Compound & System & Method & Remark & Result \\
\hline
non-crystalline ZnSnO (atomic ratio Zn:Sn:O = 20:20:60) & V_Sn, mean over sites, Fermi level at the valence band's top, against grey Sn & DFT (r2SCAN) & the same calculation in HSE06 failed its lab check; a learned potential made the glass & formation energy of the -2 charge state 8.77 eV; formation energy of the -3 charge state 9.70 eV; formation energy of the -4 charge state 10.52 eV \\
non-crystalline ZrO (atomic ratio Zr:O = 33.3:66.7) & Clᵢ, mean over sites, Fermi level at the valence band's top, against Cl2 molecules & DFT (r2SCAN) & the same calculation in HSE06 failed its lab check; a learned potential made the glass & formation energy of the +1 charge state 0.26 eV; formation energy of the 0 charge state 1.47 eV; formation energy of the -1 charge state 2.11 eV \\
non-crystalline NbO (atomic ratio Nb:O = 28.6:71.4) & Hf_Nb, mean over sites, Fermi level at the valence band's top, against hcp Hf and bcc Nb & DFT (r2SCAN) & the same calculation in HSE06 failed its lab check; a learned potential made the glass & formation energy of the 0 charge state -0.03 eV; formation energy of the -1 charge state 0.39 eV; formation energy of the -2 charge state 3.61 eV \\
non-crystalline AlSiO (atomic ratio Al:Si:O = 25:12.5:62.5) & V_O, mean over sites, Fermi level at the valence band's top, against O2 molecules & hybrid DFT (HSE06) & this method failed its lab check; a learned potential made the glass; HSE06 spreads holes too much in silica & formation energy of the +2 charge state -1.45 eV; formation energy of the +1 charge state 2.73 eV; formation energy of the 0 charge state 5.36 eV; formation energy of the -1 charge state 10.79 eV; formation energy of the -2 charge state 16.00 eV \\
amorphous Y2O3 & interstitial N, mean over sites, Fermi level at the valence band's top, against N2 molecules & hybrid DFT (HSE06) & this method failed its lab check; a learned potential made the glass & formation energy of the +1 charge state 1.26 eV; formation energy of the 0 charge state 3.24 eV; formation energy of the -1 charge state 5.64 eV; formation energy of the -2 charge state 9.12 eV; formation energy of the -3 charge state 11.80 eV \\
non-crystalline InO (atomic ratio In:O = 40:60) & Cᵢ, mean over sites, Fermi level at the valence band's top, against graphite & DFT (r2SCAN) & the same calculation in HSE06 failed its lab check; a learned potential made the glass; only 2 of 5 sites gave a value & formation energy of the +2 charge state -1.02 eV \\
non-crystalline SrTiO (atomic ratio Sr:Ti:O = 20:20:60) & In_Sr, mean over sites, Fermi level at the valence band's top, against tetragonal In and fcc Sr & DFT (r2SCAN) & the same calculation in HSE06 failed its lab check; a learned potential made the glass & formation energy of the +1 charge state 1.89 eV; formation energy of the 0 charge state 4.91 eV; formation energy of the -1 charge state 7.23 eV \\